Computed values

Within r²SCAN, tetragonal Pb5Te4I(310) [I4/m, tetragonal] (remark: perhaps lowered by a distortion) is found to have a surface energy per unit area of 0.16 J/m2.